Computed values

At the r2SCAN meta-GGA level, dicalcium hexaborate (P4bm) shows a conventional cell volume of 330.2 Å³, a number of formula units Z of 2 and a volume per atom of 8.690 Å³. According to DFT (PBEsol), Ni4Co4Si3Ge (Pm) has a conventional cell volume of 127.8 Å³ and a number of atoms in the cell of 12. At the MACE-MPA-0 (machine-learned potential) level, FeBi₂PbO₆ (R3) shows a conventional cell volume (hexagonal axes, 60 atoms) of 898.2 Å³. At the r2SCAN meta-GGA level, CaMg₄Sn₂ (P4₂/mnm) shows a conventional cell volume (Z = 2) of 354.3 Å³ and a volume per atom of 25.31 Å³.